DFT results

PBE gives RhPt₃Al₃Ge (R3) a density ρ of 11.77 g/cm3, an energy above the convex hull of competing phases of 65 meV/atom, a crystal binding energy relative to isolated atoms of 5.39 eV atom⁻¹ and a Fermi-level density of states of 0.16 per eV per atom.

MACE-MPA-0 (machine-learned potential) gives Bi₄PO₄Cl (C2/m) a lowest zone-centre optic mode frequency (negative when imaginary) of -51.02 1/cm.

r2SCAN predicts that Ba₂Be₃B₂O₈ (R32) has a V/N of 11 Å^3/atom.

PBE+D3(BJ) gives an atomically thin sheet of BiSbS₂I₂ (Pmn2₁) (thickness 1 layer) a cleavage energy E_cl of 0.4 J/m2.

r2SCAN predicts that VWN2 (P63/mmc) has a compression modulus of 293 GPa.

r2SCAN gives SiO2 (Immm) a magnetic moment of 0.0 μ_B/atom.

PBE predicts that NaIn₂Sn (P4/mmm) has a V/N of 27 Å^3/atom.

PBE predicts that w-BN (under biaxial strain of +1.6% in the (11-20) plane) has a directional harmonic mean hole mass ⟨1/m_h*⟩⁻¹ of 0.686 m_e.

r2SCAN predicts that NaTi₂O₃ (P-3m1) has a heat of formation of -2.7 eV atom⁻¹.

HSE06 gives TlTaSe₃ (P6₃mc) a density ρ of 7.30 g/cm3 and an energy above the convex hull of competing phases of 52 meV/atom.

r2SCAN gives Sr₂Ru₂O₇ (Fd-3m) a V/N of 13 Å^3/atom.

r2SCAN+rVV10 gives Li₃ScBi₂ (Pn-3m) a V/N of 25 Å^3/atom.

LDA predicts that alpha-AgGaO2 (R-3m) (remark: doubtful: it includes the strain energy of another functional's geometry) has a heat of formation of -1.5 eV atom⁻¹.

PBE predicts that MgTaBO₅ (C2/c) has a calculated direct band gap of 3.27 eV.

r2SCAN gives Zr3Be5Zn (Amm2) a rigidity modulus of 91.8 GPa and a Young's modulus of elasticity of 220 GPa.

r2SCAN predicts that Tl₂DyCuSe₃ (R3m) has a V/N of 27 Å^3/atom.

r2SCAN predicts that Bi7CdO6Cl11 (P-1) has a heat of formation of -1.3 eV atom⁻¹.

PBEsol gives ordered Na₀.₇₅Li₀.₂₅F (Pm-3m) a V/N of 12 Å^3/atom.

r2SCAN+rVV10 predicts that K₃BaVS₅ (P6₃mc) has a V/N of 30 Å^3/atom.

r2SCAN gives NaHS (P2₁3) a heat of formation of -0.8 eV atom⁻¹. Experimentally, NaHS (R-3m) has a formation enthalpy of -236.4 kJ/mol (298 K).

r2SCAN with the coupling to phonons predicts that Hf₃Tc₃GaGe₂ (P-62m) has an electronic heat capacity coefficient γ_el (r2SCAN functional) of 13.74 mJ/(mol K²).

a learned potential, on slabs that it relaxed and DFT didn't predicts that SrBeF4 (I41/amd) has a weighted surface energy ⟨γ⟩ from the Wulff construction (slabs optimised with an ML potential, not with DFT) of 0.56 J/m2, a Wulff area fraction of the main facet family from slabs relaxed with a machine-learning potential but not with DFT of 56 %, an equilibrium morphology flatness from MLFF-optimised slabs without DFT re-optimisation of 1, a Wulff shape elongation (MLIP-relaxed slabs, no DFT relaxation) of 1.66 and a sphericity Ψ of the Wulff construction from slabs optimized with a machine-learned interatomic potential and not with DFT of 0.87.

r2SCAN+rVV10 predicts that Rb2CdGeSe4 (I-42m) has a calculated energy gap of 2.1 eV.

PBE predicts that Pb₆Ge₄Te₅S₅ (Cm) has a V/N of 28 Å^3/atom.